| crystal | space group | method | bare plasma frequency ωpl [eV] | rms electron group velocity at EF [×10⁵ m/s] | bulk resistivity × electron mean free path [×10⁻¹⁶ Ω m²] | minimum unscreened plasma frequency [eV] | ħω_p (max) [eV] | ρλ along the most favorable axis [×10⁻¹⁶ Ω m²] |
|---|---|---|---|---|---|---|---|---|
| InZr5Sb2 | I4/mcm | r²SCAN | 2.60 | 3.19 | 25.7 | 1.69 | 3.81 | 13.1 |
| ordered CaNi2Sn0.5Ge1.5 | P-4m2 | r²SCAN | 4.68 | 5.38 | 12.4 | 3.30 | 5.23 | 9.59 |